Simulation summary

| compound | space group | method | result |
|---|---|---|---|
| Ga3In3As4Sb2 | P3m1 | SCAN+rVV10 | cell volume 327.0 Å³; number of formula units Z 1 |
| Rb2AuGaCl6 | Fm-3m, no. 225 | r2SCAN meta-GGA | cell volume (40 atoms) 1049 Å³ |
| PdSe | P4_2/mbc, no. 135 | GGA-PBEsol | cell volume 937.0 Å³; number of atoms in the cell 48 |
| Y5Ge4Se14 | C2/m, no. 12 | r2SCAN+rVV10 | cell volume (Z = 2) 1268 Å³; volume per atom 27.56 Å³ |
| Ni2V2Si3Ge | P4mm, no. 99 | GGA-PBEsol | cell volume 96.77 Å³; number of formula units Z 1 |
| K2Hf3Pd9As3P4 | P2_1/m, no. 11 | r2SCAN+rVV10 | cell volume (Z = 2) 712.3 Å³ |
| CaCuO2 | P4/mmm | GGA-PBEsol | cell volume 46.12 Å³; number of formula units Z 1 |
| Ni3In2Te2 | C2/m, no. 12 | r2SCAN meta-GGA | cell volume (Z = 2) 271.6 Å³ |
| TiZr2Se3S3 | P1, no. 1 | MACE-MPA-0+D3(BJ) (machine-learned potential) | cell volume 200.8 Å³; number of formula units Z 1; volume per atom 22.31 Å³ |
| YRu2P2 | I4/mmm, no. 139 | PET-OMat-S (machine-learned potential) | cell volume (Z = 2) 157.0 Å³ |
| KVTe2 | Cmcm | r2SCAN meta-GGA | cell volume 474.7 Å³; number of atoms in the cell 16; volume per atom 29.67 Å³ |
| SrSnN | P4/nmm, no. 129 | optB88-vdW | cell volume (6 atoms) 132.5 Å³ |